| Compound | Space group | Case | Method | Bulk modulus [GPa] |
|---|---|---|---|---|
| Mg2TeO5 | C2/c, no. 15 | - | r2SCAN | 140 |
| LiBSe2 | I-42d, no. 122 | - | r²SCAN+rVV10 | 60 |
| BiInTe | P-3m1 | - | r²SCAN+rVV10 | 24 |
| vanadium tantalum nitride VTa2N3 | R32, no. 155 | - | PET-MAD-S 1.6 (machine-learned potential) | 341 |
| scandium nickel silicide ScNiSi3 | Cmmm, no. 65 | - | r2SCAN | 135 |
| Sc3InO6 | R3 | - | r2SCAN | 186 |
| Mn-Pd-Sn compound Mn2Pd9Sn | P4/mmm, no. 123 | - | r2SCAN | 163 |
| Rh-Au-Sn compound RhAuSn4 | P4/mmm, no. 123 | - | r2SCAN | 92 |
| Ni3P2S8 | P-3m1, no. 164 | - | r²SCAN+rVV10 | 23 |
| Zr-Ag compound ZrAg5 | P-62m, no. 189 | - | PBEsol | 124 |
| alpha-Mg3N2 | - | - | r2SCAN | 119 |
| titanium vanadium oxide Ti2VO5 | C2/c, no. 15 | - | r²SCAN+U | 189 |
| Cr5Te4Se4 | C2/m, no. 12 | - | r2SCAN | 50 |
| SrCaPd4Ge2 | P-6m2 | - | r2SCAN | 68 |
| AgCuGeSe3 | Cc, no. 9 | - | r2SCAN | 59 |
| bismuth iodide Bi4I | C2/m, no. 12 | - | r²SCAN+rVV10 | 30 |
| Cu2Fe3Nb(PO4)6 | P1, no. 1 | - | r²SCAN+U | 122 |
| thallium tungsten oxide Tl2WO6 | P321, no. 150 | - | r²SCAN+rVV10 | 139 |
| KHSO5·H2O | C2/c | - | r²SCAN+rVV10 | 26 |
| Ca2Pd4Ga3 | Cmce | - | r2SCAN | 101 |
| Hf-Pd-Al compound Hf2Pd2Al | P4/mbm, no. 127 | - | r2SCAN | 154 |
| Al4AsP3 | P3m1, no. 156 | - | PBEsol | 83 |
| magnesium platinum rhodium oxide MgPt2RhO6 | Cmmm, no. 65 | - | r2SCAN | 210 |
| Y-Ti-Pt compound YTiPt2 | P4/mmm, no. 123 | with the lattice vectors of YHfPt2 | PBEsol | 104 |
| francium zirconium hydride Fr2ZrH6 | P-3m1, no. 164 | - | PET-MAD-S 1.6+D3(BJ) (machine-learned potential) | 15 |
| Ba4Nb14O23 | Cmmm | - | r2SCAN | 181 |
| lanthanum magnesium zinc germanide La2MgZn3Ge4 | P-4m2, no. 115 | - | r2SCAN | 71 |
| Ta2PtSe7 | C2/m | - | r²SCAN+rVV10 | 40 |
| yttrium iridium silicide Y3Ir2Si2 | Cmcm, no. 63 | - | r2SCAN | 126 |
| magnesium gallium selenide MgGa2Se4 | P-42m, no. 111 | - | SevenNet-0 (machine-learned potential) | 37 |
| calcium zinc oxide Ca2ZnO3 | Cc, no. 9 | - | PBEsol | 95 |
| V4Ir2CN | P-3m1, no. 164 | - | r2SCAN | 299 |